First-principles data

InB5O8(OH)2 in C2 by r2SCAN meta-GGA => refractive indices for light polarised (at θ = 75° from z and φ = 0° from x) 1.703, refractive indices for light polarised (at θ = 15° from z and φ = 180° from x) 1.713, refractive indices for light polarised (along b) 1.756
MoTeS in R3m by r2SCAN meta-GGA => refractive indices for light polarised (across c) 4.270, refractive indices for light polarised (along c) 2.777
tetragonal magnesium mercury telluride MgHgTe2 in I-42d by r2SCAN meta-GGA => refractive indices for light polarised (across c) 2.754, refractive indices for light polarised (along c) 2.776